## Y3Zn3Si (Imm2)
r2SCAN results
stiffness coefficient c11: 95.1 GPa
stiffness coefficient c12: 58.5 GPa
stiffness coefficient c13: 43.5 GPa
stiffness coefficient c22: 134 GPa
stiffness coefficient c23: 44.8 GPa
stiffness coefficient c33: 138 GPa

## PdCu (P4/mmm), on the lattice of AuCu
HISS+SOC results
wavenumber of the lowest-lying optical phonon at the Brillouin zone centre (negative if imaginary): 133.1 1/cm

## ZnInAsSe(11-20) surface (R3m, #160), 4.2 Å film
HSE06 results
average nearest-neighbor distance: 2.453 angstrom
film thickness measured between the outermost atomic centers: 2.890 angstrom
min. internuclear distance: 2.411 angstrom

## YPd2Cu3 (P6/mmm, #191)
r2SCAN results
Cu-site Vzz: 4.92 ×10²¹ V/m²
EFG asymmetry parameter η at the Cu site: 0.52
magnitude of the Cu quadrupole coupling constant: 26.2 MHz
Cu NQR frequency ν_NQR (highest line): 13.7 MHz

## TiNb2C2 (R-3m, #166)
r2SCAN results
direction-averaged CLTE at 300 K (full QHA with r2SCAN): 5.2 ppm/K
absolute ratio of negative- to positive-Grüneisen mode contributions to thermal expansion at 300 K, calculated with r²SCAN: 0.00 %

## ScWMoO6 (P-31c, #163)
r2SCAN+U results
ratio of bulk modulus to shear modulus: 1.92
longitudinal wave speed cL: 6.85 km s⁻¹
transverse wave speed cT: 3.80 km s⁻¹
mean sound velocity vm: 4.23 km s⁻¹
Debye temp.: 556 K
lower limit of lattice thermal conductivity: 1.6 W/(m K)

## trilithium niobate (Pmn21, #31)
r2SCAN results
phonon contribution to the Helmholtz free energy (T = 50 K): 75 meV/atom
phonon contribution to the Helmholtz free energy (T = 100 K): 74 meV/atom
phonon contribution to the Helmholtz free energy (T = 200 K): 68 meV/atom
phonon contribution to the Helmholtz free energy (T = 298 K): 54 meV/atom
phonon contribution to the Helmholtz free energy (T = 600 K): -21 meV/atom
phonon contribution to the Helmholtz free energy (T = 1000 K): -174 meV/atom

## CsCdBr2Cl (P4/mmm, #123), temperature: 600, bands: hse06, doping: 21
Boltzmann transport with scattering in proportion to the density of states (r2SCAN's bands fitted to HSE06's, with spin-orbit coupling) results
Seebeck coefficient α with DOS-proportional scattering at a p-type doping level of 10²¹ cm⁻³ and 600 K: 43 μV K⁻¹